{"compound": "tetragonal Al4In2YGd", "space_group": "P4/mmm, No. 123", "method": "MACE-MPA-0 (machine-learned potential)", "volume of the conventional unit cell (Z = 1) [Å³]": 171.0, "volume per atom [Å³]": 21.38}